Computed values

DFT (r2SCAN) predicts that Au2 Co1 Cu1 Sn4 in P3m1, trigonal has a unit cell volume (8 atoms) of 160.2 Å³ and a volume per atom of 20.02 Å³.

DFT (r2SCAN) predicts that B5N2P2As in R3m has a unit cell volume (hexagonal axes, Z = 3) of 293.0 Å³.

DFT (PBEsol) predicts that Al2 Cu1 Pt1 in P4/mmm, tetragonal has a unit cell volume of 54.64 Å³, a number of formula units Z of 1 and a volume per atom of 13.66 Å³.

DFT (PBEsol) predicts that Hg3 Mg1 S2 Se2 in R3m, rhombohedral has a unit cell volume (hexagonal axes) of 632.7 Å³ and a number of formula units Z of 3.

DFT (r2SCAN) gives Ga1 Hg3 Sr4 in Pmm2, orthorhombic a unit cell volume of 261.9 Å³ and a number of atoms in the cell of 8.

hybrid DFT (HSE06) gives La1 Ni2 Sn1 in R3̄m, rhombohedral a unit cell volume (hexagonal axes, 12 atoms) of 240.9 Å³.

hybrid DFT (HSE06) gives Be1 Hg2 Pb1 Te4 in R3m, rhombohedral a unit cell volume (hexagonal axes, Z = 3) of 826.0 Å³.

DFT (r2SCAN) gives Ag2 Fe2 Y5 in Cmce, orthorhombic a unit cell volume of 876.6 Å³, a number of atoms in the cell of 36 and a volume per atom of 24.35 Å³.

OFR2 gives Ca1 O2 Sb2 Se3 Sr1 in Cm, monoclinic a unit cell volume (18 atoms) of 402.8 Å³ and a volume per atom of 22.38 Å³.

SCAN gives Pd1 Rh1 in P4/mmm, tetragonal a unit cell volume (Z = 1) of 28.24 Å³ and a volume per atom of 14.12 Å³.

GFN1-xTB (tight binding) gives B3 In1 N4 in P4̄m2, tetragonal a unit cell volume (Z = 1) of 67.16 Å³.

DFT (r2SCAN) gives Be1 Cr2 S4 in Pnma, orthorhombic a unit cell volume of 462.8 Å³ and a number of formula units Z of 4.